Crystal  Symmetry  Functional  Result
SiGeS2Se2  P1  PBE0  unit-cell volume (6 atoms) 153.6 Å³
CoMn2O4  I41/amd  r2SCAN+rVV10  unit-cell volume (28 atoms) 294.8 Å³